platinum cadmium antimonide (Pt5CdSb) (#123) by r²SCAN => electrons per atom (filled shells, Sb 5p) 3.2, band centre from the Fermi level (filled shells, Sb 5p) -4.68 eV